According to r²SCAN, Sc3As2Se (Immm) has an electron phonon coupling lambda of 0.21, a three lowest branches share of lambda of 11 %, a superconducting temperature of 0.00 K, a superconducting temperature anisotropic of 0.00 K, a Sommerfeld coefficient with phonon enhancement of 5.2 mJ/(K² mol of formula units) and a states of both spins at Fermi level of 0.30 per eV per atom.

At the r2SCAN+rVV10 level, P6$_{3}$/mmc MoS$_{2}$(0001) covered by P$\bar{3}$m1 Rb$_{2}$PtC$_{2}$(10$\bar{1}$0) shows a work of separation of 0.334 J/m², a shortest distance across of 3.33 Å and an interface dipole of -2.29 eV.